DFT results

MnAuP (P6̄2m, #189)
functional: r2SCAN meta-GGA
remark: another spin order may be lower
net moment per formula unit: 4.28 μB

PbAg₄₈S₂₃ (Amm2, #38)
functional: r2SCANh
net moment per formula unit: 0.00 μB

CuMn₄Ti₅ (P4/mmm, #123)
functional: WC
remark: doubtful; other calculations of this phase find no net moment
net moment per formula unit: 1.99 μB

HgSbAs (R3m, #160)
functional: r2SCAN+D4
net moment per formula unit: 0.00 μB

CuNa₂F₄ (P2₁/c, #14)
functional: PBE+D3
net moment per formula unit: 1.00 μB

ReNiBaO₆ (C2, #5)
functional: r2SCAN+U
net moment per formula unit: 1.00 μB

VZnKF₆ (Imma, #74)
functional: PBE+U
remark: another spin order may be lower
net moment per formula unit: 2.00 μB

TiPtIn (P-62m)
functional: DFT-LDA
net moment per formula unit: 0.00 μB

Pu₂SOF₂ (P4̄m2, #115)
functional: PBEsol+U
remark: another spin order may be lower
net moment per formula unit: 10.00 μB

Al₃PtFe₂ (P4/mmm, #123)
functional: r2SCAN meta-GGA
net moment per formula unit: 0.26 μB

GaNi₆Nb (Pm3̄m, #221)
functional: r2SCAN meta-GGA
net moment per formula unit: 0.00 μB

Zn₂KCsO₃ (Cm, #8)
functional: HSE06 hybrid DFT
net moment per formula unit: 0.00 μB